Calculated properties

* HfCl2 (hafnium dichloride) (space group R-3m): HSE06+D3 volume of the unit cell (hexagonal axes, 18 atoms) 371.0 Å³
* NaLiHgTe2 (space group I-4m2): DFT-r2SCAN volume of the unit cell 293.7 Å³, number of atoms in the cell 10